Calculated properties

formula & space group & theory & result \\
\hline
TlAgMnI4 & I-4 & r2SCAN+U+rVV10 & sizes of spin moments (with spin-orbit coupling, Mn) 4.56 μB \\
K2OsBr4Cl2 & C2/m & r2SCAN+rVV10 & sizes of spin moments (with spin-orbit coupling, Os) 1.08 μB \\
O$_9$Pu$_2$Rb$_3$Tl & P$\bar{3}$m1, no. 164 & DFT-r2SCAN & sizes of spin moments (with spin-orbit coupling, Pu) 1.18 μB \\
Cl$_6$LiNaW & P$\bar{3}$1c, no. 163 & r2SCAN+U & sizes of spin moments (with spin-orbit coupling, W) 1.23 μB \\
Am$_2$O$_6$Pu & P$\bar{3}$m1, no. 164 & r2SCAN+U & sizes of spin moments (with spin-orbit coupling, Pu) 3.47 μB; sizes of spin moments (with spin-orbit coupling, Am) 4.66 μB; sizes of spin moments (with spin-orbit coupling, O) 0.10 μB; net spin moment (with spin-orbit coupling) 13.53 μB per formula unit \\
NbTaTi$_2$ & Cmcm, no. 63 & DFT-r2SCAN & sizes of spin moments (with spin-orbit coupling, Ti) 0.78 μB; net spin moment (with spin-orbit coupling) 2.12 μB per formula unit \\
MnPt$_2$W & P4/mmm, no. 123 & DFT-r2SCAN & sizes of spin moments (with spin-orbit coupling, Mn) 4.01 μB \\
As$_2$CsO$_8$Pu & P$\bar{3}$, no. 147 & DFT-r2SCAN & sizes of spin moments (with spin-orbit coupling, Pu) 2.58 μB; net spin moment (with spin-orbit coupling) 2.84 μB per formula unit \\
BaLaMnO$_6$Sn & Cm, no. 8 & r2SCAN+U & sizes of spin moments (with spin-orbit coupling, Mn) 3.36 μB; net spin moment (with spin-orbit coupling) 4.00 μB per formula unit \\
Ba$_3$Hf$_2$MoO$_9$ & C2/m, no. 12 & r2SCAN+U & sizes of spin moments (with spin-orbit coupling, Mo) 1.09 μB \\
AgMnO$_6$Pu & P$\bar{3}$1c, no. 163 & DFT-r2SCAN & sizes of spin moments (with spin-orbit coupling, Mn) 2.41 μB; sizes of spin moments (with spin-orbit coupling, Pu) 1.23 μB; net spin moment (with spin-orbit coupling) 3.93 μB per formula unit \\
Fe$_4$HfPd & F$\bar{4}$3m, no. 216 & DFT-r2SCAN & sizes of spin moments (with spin-orbit coupling, Hf) 0.43 μB; sizes of spin moments (with spin-orbit coupling, Fe) 2.68 μB; sizes of spin moments (with spin-orbit coupling, Pd) 0.30 μB; net spin moment (with spin-orbit coupling) 9.88 μB per formula unit \\
Co$_2$Ir$_3$Rh & R$\bar{3}$m, no. 166 & DFT-r2SCAN & sizes of spin moments (with spin-orbit coupling, Rh) 0.31 μB; sizes of spin moments (with spin-orbit coupling, Ir) 0.26 μB \\
AgAm$_2$Cl$_8$ & C2/m, no. 12 & r2SCAN+rVV10 & sizes of spin moments (with spin-orbit coupling, Ag) 0.29 μB; sizes of spin moments (with spin-orbit coupling, Am) 5.50 μB; net spin moment (with spin-orbit coupling) 10.66 μB per formula unit \\
Mn$_4$ScW & F$\bar{4}$3m, no. 216 & DFT-r2SCAN & sizes of spin moments (with spin-orbit coupling, Mn) 3.05 μB \\
CsI$_6$PbPu & P312, no. 149 & r2SCAN+U & sizes of spin moments (with spin-orbit coupling, Pu) 4.76 μB; net spin moment (with spin-orbit coupling) 4.86 μB per formula unit \\
F$_5$Fr$_2$Ti & Pmmm, no. 47 & r2SCAN+U & sizes of spin moments (with spin-orbit coupling, Ti) 0.71 μB \\
cubic WKRb$_{2}$F$_{6}$ & Fm$\bar{3}$m & r2SCAN+U & sizes of spin moments (with spin-orbit coupling, W) 1.47 μB; net spin moment (with spin-orbit coupling) 2.96 μB per formula unit \\
BaO$_8$P$_2$Ta & C2/m, no. 12 & DFT-r2SCAN & sizes of spin moments (with spin-orbit coupling, Ta) 0.37 μB \\
K$_4$O$_{12}$PaPu$_3$ & I4/mmm, no. 139 & DFT-r2SCAN & sizes of spin moments (with spin-orbit coupling, Pu) 2.64 μB; net spin moment (with spin-orbit coupling) 2.84 μB per formula unit \\
AlPt$_9$V$_2$ & P4/mmm, no. 123 & DFT-r2SCAN & sizes of spin moments (with spin-orbit coupling, V) 1.46 μB \\
CuGaIrMn & F$\bar{4}$3m, no. 216 & DFT-r2SCAN & sizes of spin moments (with spin-orbit coupling, Mn) 3.70 μB \\
Br$_7$Np$_2$Rb & Cmmm, no. 65 & r2SCAN+rVV10 & sizes of spin moments (with spin-orbit coupling, Np) 3.62 μB; net spin moment (with spin-orbit coupling) 7.76 μB per formula unit \\
Pt$_2$Rh & Cmcm, no. 63 & DFT-r2SCAN & sizes of spin moments (with spin-orbit coupling, Rh) 0.77 μB; sizes of spin moments (with spin-orbit coupling, Pt) 0.31 μB; net spin moment (with spin-orbit coupling) 1.33 μB per formula unit \\